DFT results

At the DFT-r2SCAN level, BiSnSbO6 [P312] shows a volume of 13.7 Å³ per atom.
According to DFT-PBEsol, W<sub>2</sub>CoNi [Pmmm, no. 47] has a volume of 12.8 Å³ per atom.